First-principles data

GaHf4Rh [I422] by DFT (r2SCAN) => energy above hull (E_hull) 39 meV per atom, E_coh 6.14 eV per atom, density of states at the Fermi level 0.56 per eV per atom, unrenormalised electronic heat capacity coefficient 7.92 mJ/(mol K²), mass per unit volume 12.75 g/cm^3, formation energy with SOC -0.517 eV per atom
Hf7Co2Sn2 [Imm2] by DFT (r2SCAN) => energy above hull (E_hull) 111 meV per atom, E_coh 5.78 eV per atom, density of states at the Fermi level 0.80 per eV per atom, unrenormalised electronic heat capacity coefficient 20.7 mJ/(mol K²), mass per unit volume 11.9 g/cm^3, formation energy with SOC -0.283 eV per atom
fcc Pr [Fm-3m] by DFT (r2SCAN) => energy above hull (E_hull) 11 meV per atom, density of states at the Fermi level 1.38 per eV per atom, unrenormalised electronic heat capacity coefficient 3.25 mJ/(mol K²), mass per unit volume 6.38 g/cm^3 [experiment: density = 6.805 g/cm³ (β, fcc, calculated from cell dimensions); Pr (P63/mmc): Sommerfeld coefficient = 20 mJ/(mol K²)]
NbP12Ru2 [C2/c] by DFT (r2SCAN) => energy above hull (E_hull) 23 meV per atom, E_coh 4.46 eV per atom, density of states at the Fermi level 0.22 per eV per atom, unrenormalised electronic heat capacity coefficient 7.8 mJ/(mol K²), mass per unit volume 4.73 g/cm^3
GaGePt2Sr [P4/nmm] by DFT (r2SCAN) => energy above hull (E_hull) 15 meV per atom, E_coh 4.86 eV per atom, density of states at the Fermi level 0.42 per eV per atom, unrenormalised electronic heat capacity coefficient 4.95 mJ/(mol K²), mass per unit volume 10.42 g/cm^3, formation energy with SOC -0.857 eV per atom
Zn2Ga6Al [R3] by DFT (r2SCAN) => energy above hull (E_hull) 109 meV per atom, E_coh 2.51 eV per atom, density of states at the Fermi level 0.35 per eV per atom, unrenormalised electronic heat capacity coefficient 7.38 mJ/(mol K²), mass per unit volume 5.96 g/cm^3
Ni3Ir [Pnma] by DFT (r2SCAN) => energy above hull (E_hull) 15 meV per atom, E_coh 5.27 eV per atom, density of states at the Fermi level 0.96 per eV per atom, unrenormalised electronic heat capacity coefficient 9.04 mJ/(mol K²), mass per unit volume 13.09 g/cm^3, formation energy with SOC -0.002 eV per atom
CuRh2Y3 [P-3m1] by DFT (r2SCAN) => energy above hull (E_hull) 17 meV per atom, E_coh 5.19 eV per atom, density of states at the Fermi level 0.47 per eV per atom, unrenormalised electronic heat capacity coefficient 6.60 mJ/(mol K²), mass per unit volume 7.35 g/cm^3
K2TlTe2 [Ibam] by r²SCAN+rVV10 => energy above hull (E_hull) 65 meV per atom, E_coh 2.66 eV per atom, density of states at the Fermi level 0.36 per eV per atom, unrenormalised electronic heat capacity coefficient 4.20 mJ/(mol K²), mass per unit volume 4.48 g/cm^3, formation energy with SOC -0.810 eV per atom
HfPd4Pt3 [Immm] by DFT (r2SCAN) => energy above hull (E_hull) 0.0 meV per atom, E_coh 5.56 eV per atom, density of states at the Fermi level 0.68 per eV per atom, unrenormalised electronic heat capacity coefficient 12.72 mJ/(mol K²), mass per unit volume 15.88 g/cm^3, formation energy with SOC -0.569 eV per atom
AuNiPd4 [Pmmm] by DFT (r2SCAN) => energy above hull (E_hull) 39 meV per atom, E_coh 4.09 eV per atom, density of states at the Fermi level 0.90 per eV per atom, unrenormalised electronic heat capacity coefficient 12.66 mJ/(mol K²), mass per unit volume 12.7 g/cm^3, formation energy with SOC -0.017 eV per atom
AcB2CoFe [I-4m2] by DFT (r2SCAN) => energy above hull (E_hull) 121 meV per atom, E_coh 5.31 eV per atom, density of states at the Fermi level 0.39 per eV per atom, unrenormalised electronic heat capacity coefficient 4.55 mJ/(mol K²), mass per unit volume 8.44 g/cm^3, formation energy with SOC -0.256 eV per atom
Ir3O12Sr5 [P-62m] by DFT (r2SCAN) => energy above hull (E_hull) 0.0 meV per atom, E_coh 5.30 eV per atom, density of states at the Fermi level 0.19 per eV per atom, unrenormalised electronic heat capacity coefficient 9.0 mJ/(mol K²), mass per unit volume 7.24 g/cm^3, formation energy with SOC -2.097 eV per atom
Cu4MoPd5 [P4/mmm] by DFT (r2SCAN) => energy above hull (E_hull) 17 meV per atom, E_coh 4.26 eV per atom, density of states at the Fermi level 0.53 per eV per atom, unrenormalised electronic heat capacity coefficient 12.5 mJ/(mol K²), mass per unit volume 10.78 g/cm^3
GeMn3 [Pmmn] by DFT (r2SCAN) => energy above hull (E_hull) 24 meV per atom, density of states at the Fermi level 0.54 per eV per atom, unrenormalised electronic heat capacity coefficient 5.08 mJ/(mol K²), mass per unit volume 7.23 g/cm^3 [experiment: GeMn3 (phase not stated): Sommerfeld coefficient = 22.48 mJ/(mol K²) (single crystal, fit over 2-15 K, low-temperature specific heat)]
Rh4Si3Sr [P4/mmm] by DFT (r2SCAN) => energy above hull (E_hull) 28 meV per atom, E_coh 5.60 eV per atom, density of states at the Fermi level 0.34 per eV per atom, unrenormalised electronic heat capacity coefficient 6.40 mJ/(mol K²), mass per unit volume 7.29 g/cm^3
AgPdTa3 [I4mm] by DFT (r2SCAN) => energy above hull (E_hull) 79 meV per atom, E_coh 6.25 eV per atom, density of states at the Fermi level 0.53 per eV per atom, unrenormalised electronic heat capacity coefficient 6.25 mJ/(mol K²), mass per unit volume 14.71 g/cm^3, formation energy with SOC -0.085 eV per atom
ErRhB4 [Pbam] by DFT (r2SCAN) => energy above hull (E_hull) 0.0 meV per atom, density of states at the Fermi level 0.22 per eV per atom, unrenormalised electronic heat capacity coefficient 3.06 mJ/(mol K²), mass per unit volume 8.67 g/cm^3
Co2FeIr9 [P4/mmm] by DFT (r2SCAN) => energy above hull (E_hull) 46 meV per atom, E_coh 6.52 eV per atom, density of states at the Fermi level 0.83 per eV per atom, unrenormalised electronic heat capacity coefficient 23.5 mJ/(mol K²), mass per unit volume 19.33 g/cm^3, formation energy with SOC -0.010 eV per atom
Ba2MgAu4In3 [P-4m2] by DFT (r2SCAN) => energy above hull (E_hull) 31 meV per atom, E_coh 3.31 eV per atom, density of states at the Fermi level 0.67 per eV per atom, unrenormalised electronic heat capacity coefficient 15.9 mJ/(mol K²), mass per unit volume 9.07 g/cm^3, formation energy with SOC -0.652 eV per atom
YNiZnGe2 [I-4m2] by DFT (r2SCAN) => energy above hull (E_hull) 22 meV per atom, E_coh 4.19 eV per atom, density of states at the Fermi level 0.22 per eV per atom, unrenormalised electronic heat capacity coefficient 2.60 mJ/(mol K²), mass per unit volume 7.10 g/cm^3
AgPd6Se8 [R-3] by DFT (r2SCAN) => energy above hull (E_hull) 106 meV per atom, E_coh 3.42 eV per atom, density of states at the Fermi level 0.51 per eV per atom, unrenormalised electronic heat capacity coefficient 17.8 mJ/(mol K²), mass per unit volume 7.29 g/cm^3
O6ReSr2Tm [Fm-3m] by DFT (r2SCAN) => energy above hull (E_hull) 35 meV per atom, density of states at the Fermi level 0.33 per eV per atom, unrenormalised electronic heat capacity coefficient 7.7 mJ/(mol K²), mass per unit volume 7.55 g/cm^3, net non-4f magnetic moment 2 μB per formula unit
Mg3Sn [P63/mmc] by DFT (r2SCAN) => energy above hull (E_hull) 83 meV per atom, E_coh 2.21 eV per atom, density of states at the Fermi level 0.45 per eV per atom, unrenormalised electronic heat capacity coefficient 4.28 mJ/(mol K²), mass per unit volume 3.59 g/cm^3, formation energy with SOC -0.112 eV per atom